Q: What does N12-SX give for hexagonal LiICl2 (P6_3/mmc) (at 2 GPa)?
A: The threshold energy for strong absorption (10 per micrometer) is 4.567 eV, the spectral reflectance at 589 nm is 12.45 %, the refractive index n (λ = 589 nm) is 2.090, the extinction coefficient k at 589 nm is 0.008, the refractive index n (λ = 193 nm) is 1.038 and the extinction coefficient k at 193 nm is 1.276.

Task: estimate the HLE16 result for Ba2Pb4TiO8 (I4/mmm).
Answer: threshold energy for strong absorption (10 per micrometer) 2.601 eV, spectral reflectance at 589 nm 21.93 %, refractive index n (λ = 589 nm) 2.760, extinction coefficient k at 589 nm 0.065, refractive index n (λ = 193 nm) 1.553 and extinction coefficient k at 193 nm 1.371

Task: estimate the DFT (PBEsol) result for rhombohedral YSc3O6 (R-3).
Answer: threshold energy for strong absorption (10 per micrometer) 4.444 eV, spectral reflectance at 589 nm 14.23 %, refractive index n (λ = 589 nm) 2.212, extinction coefficient k at 589 nm 0.000 and refractive index n (λ = 193 nm) 2.282

Task: estimate the mBJ result for tetragonal Al5P2As3 (I-4m2).
Answer: threshold energy for strong absorption (10 per micrometer) 3.727 eV, spectral reflectance at 589 nm 24.31 %, refractive index n (λ = 589 nm) 2.945, extinction coefficient k at 589 nm 0.000, refractive index n (λ = 193 nm) 1.581 and extinction coefficient k at 193 nm 2.884

Task: estimate the DFT (PBEsol) result for monoclinic Ge2TeS3 (C2) (-0.5% uniaxial strain along [010]).
Answer: threshold energy for strong absorption (10 per micrometer) 2.021 eV, spectral reflectance at 589 nm 34.23 %, refractive index n (λ = 589 nm) 3.706, extinction coefficient k at 589 nm 0.626, refractive index n (λ = 193 nm) 1.946 and extinction coefficient k at 193 nm 1.915

Task: estimate the r²SCAN+D3(BJ) result for Al4N2PAs (Pmm2).
Answer: threshold energy for strong absorption (10 per micrometer) 1.996 eV, spectral reflectance at 589 nm 24.66 %, refractive index n (λ = 589 nm) 2.866, extinction coefficient k at 589 nm 0.519, refractive index n (λ = 193 nm) 2.057 and extinction coefficient k at 193 nm 1.723

Task: estimate the SCAN+rVV10 result for Nb2Os3Sn2 (R3m) (-3% uniaxial strain along [0001]).
Answer: threshold energy for strong absorption (10 per micrometer) 1.387 eV, spectral reflectance at 589 nm 54.56 %, refractive index n (λ = 589 nm) 5.736, extinction coefficient k at 589 nm 2.262, refractive index n (λ = 193 nm) 1.683 and extinction coefficient k at 193 nm 2.716

Task: estimate the HSEsol result for tetragonal CaGa2Te4 (P-42m).
Answer: threshold energy for strong absorption (10 per micrometer) 2.821 eV, spectral reflectance at 589 nm 23.68 %, refractive index n (λ = 589 nm) 2.881, extinction coefficient k at 589 nm 0.195, refractive index n (λ = 193 nm) 1.812 and extinction coefficient k at 193 nm 1.814

Q: What does DFT (r2SCAN) give for Sr2SiGeO6 (Pmma) (2 + 2 superlattice)?
A: The threshold energy for strong absorption (10 per micrometer) is 6.345 eV, the spectral reflectance at 589 nm is 11.56 %, the refractive index n (λ = 589 nm) is 2.030, the extinction coefficient k at 589 nm is 0.001, the refractive index n (λ = 193 nm) is 2.187 and the extinction coefficient k at 193 nm is 0.161.

Q: What does r²SCAN+rVV10 give for SnSe (I4/mmm) (on the lattice of PbSe)?
A: The threshold energy for strong absorption (10 per micrometer) is 1.194 eV, the spectral reflectance at 589 nm is 52.53 %, the refractive index n (λ = 589 nm) is 4.413, the extinction coefficient k at 589 nm is 2.808, the refractive index n (λ = 193 nm) is 1.279 and the extinction coefficient k at 193 nm is 1.254.
Experimentally, unstrained SnSe (orthorhombic distorted rock salt, Pnma) has a refractive index of 3.9 (300 K).

Q: What does revM11 give for trigonal LiScS2 (P3m1)?
A: The threshold energy for strong absorption (10 per micrometer) is 8.754 eV, the spectral reflectance at 589 nm is 10.67 %, the refractive index n (λ = 589 nm) is 1.970, the extinction coefficient k at 589 nm is 0.000, the refractive index n (λ = 193 nm) is 2.236 and the extinction coefficient k at 193 nm is 0.000.

Task: estimate the MVS result for monoclinic YWAs3 (P2_1/m) (-0.5% biaxial strain in the (001) plane).
Answer: threshold energy for strong absorption (10 per micrometer) 0.696 eV, spectral reflectance at 589 nm 39.47 %, refractive index n (λ = 589 nm) 2.684, extinction coefficient k at 589 nm 2.041, refractive index n (λ = 193 nm) 1.627 and extinction coefficient k at 193 nm 1.633